Calculated properties

[DFT (r2SCAN)] K2CuCl3 in I4/mmm: unit cell volume = 316.7 Å³, number of atoms in the cell = 12
[DFT (PBEsol)] BaPdInSn2 in I4mm: unit cell volume = 264.0 Å³, number of formula units Z = 2
[PET-OMat-S (machine-learned potential)] Cu4Pt in R-3m: unit cell volume (hexagonal axes, Z = 3) = 192.3 Å³
[SevenNet-l3i5 (machine-learned potential)] AgAu2O2 in C2/m: unit cell volume = 177.5 Å³, number of formula units Z = 2
[DFT (r2SCAN)] AlCa2FeO3P in P4/nmm: unit cell volume = 204.5 Å³, number of atoms in the cell = 16, volume per atom = 12.78 Å³
[HISS] C2NbTa2Ti in Pm: unit cell volume (6 atoms) = 80.75 Å³
[GFN1-xTB (tight binding)] GaAl2BP4 in Pmm2: unit cell volume (8 atoms) = 153.0 Å³
[MS-PBEl] As2S4Sr in P1: unit cell volume = 197.5 Å³, number of formula units Z = 1
[vdW-DF2] CsNbO3 in R3m: unit cell volume (hexagonal axes) = 251.9 Å³, number of atoms in the cell = 15
[PET-OMAD-S (machine-learned potential)] GaInSe2 in I222: unit cell volume = 390.4 Å³, number of atoms in the cell = 16
[DFT (r2SCAN)] K2ZnSnSeTe3 in Cm: unit cell volume (Z = 2) = 565.5 Å³
[DFT (PBEsol)] AsIn10N2P3Sb4 in Pm: unit cell volume (Z = 1) = 539.2 Å³, volume per atom = 26.96 Å³
[DFT (PBE)] face-centered cubic Be: unit cell volume (4 atoms) = 31.15 Å³, volume per atom = 7.788 Å³
[DFT (PBE)] InGaAsSb in Pmm2: unit cell volume = 119.4 Å³, number of formula units Z = 1, volume per atom = 29.85 Å³
[DFT-LDA] HfO4Zr in P-4m2: unit cell volume (6 atoms) = 63.84 Å³
[r²SCAN+rVV10] In2LiNa in P4/mmm: unit cell volume (4 atoms) = 91.80 Å³, volume per atom = 22.95 Å³
[DFT (r2SCAN)] Mn3Ni12Zn in P4/mmm: unit cell volume (16 atoms) = 177.8 Å³
[DFT (r2SCAN)] AlCo4Fe2Ge in P4/nmm: unit cell volume (Z = 2) = 183.0 Å³, volume per atom = 11.44 Å³
[DFT (PBEsol)] Hg5Pt in Cmmm: unit cell volume = 240.0 Å³, number of atoms in the cell = 12
[WC] Ba2InMg6 in P-3m1: unit cell volume (9 atoms) = 265.2 Å³
[mBEEF] Ba3CaS4 in Cmmm: unit cell volume = 495.9 Å³, number of formula units Z = 2, volume per atom = 30.99 Å³
[DFT (r2SCAN)] YbB6 in Pm-3m: unit cell volume = 69.44 Å³, number of formula units Z = 1, volume per atom = 9.920 Å³
[SevenNet-0 (machine-learned potential)] UCo2Ni2In in Pm: unit cell volume = 169.2 Å³, number of atoms in the cell = 12
[r²SCANh] AgCuP6Si4 in Cm: unit cell volume = 445.5 Å³, number of formula units Z = 2
[DFT-LDA] defect chalcopyrite In2Se4Zn: unit cell volume = 360.2 Å³, number of atoms in the cell = 14
[DFT (PBE)] Fe2Sb in P4/nmm (remark: not the ground state; doubtful): unit cell volume = 93.78 Å³, number of formula units Z = 2
[hybrid DFT (HSE06)] Ba3Ge3Pb2SnSr3 in C2: unit cell volume = 838.8 Å³, number of formula units Z = 2, volume per atom = 34.95 Å³
[PBE+D3(BJ)] In2PN in P-4m2: unit cell volume (Z = 1) = 82.00 Å³, volume per atom = 20.50 Å³
[WC] Cu2Sc3Zn in P4/mmm: unit cell volume (6 atoms) = 100.4 Å³
[WC] CoGa5Zr in P4/mmm: unit cell volume (Z = 1) = 110.6 Å³
[DFT (PBEsol)] Al2IrLa in Cmcm: unit cell volume (16 atoms) = 322.2 Å³
[DFT (r2SCAN)] HfMoSi4Ti4 in P4/m: unit cell volume = 153.5 Å³, number of formula units Z = 1, volume per atom = 15.35 Å³